DFT results

orthorhombic Nb₈SrO₁₄ (Pbam), temperature: 600
functional: r2SCAN meta-GGA
r2SCAN-BTE phonon thermal conductivity at 600 K, maximised over all directions: 2.75 W/(m K)
r2SCAN-BTE orientationally averaged lattice thermal conductivity at 600 K in the isotopically pure limit: 2.10 W/(m K)
Γ_4ph/Γ_total of heat-carrying phonons at 600 K (r2SCAN, BTE): 15.8 %
mean free path above which phonons carry half of the heat at 600 K (Boltzmann transport, r²SCAN): 9.2 nm
lattice thermal conductivity along the a axis at 600 K from the Boltzmann transport equation with r2SCAN: 1.76 W/(m K)
κph(600 K) parallel to b from the Peierls–Boltzmann equation at the r²SCAN level: 1.73 W/(m K)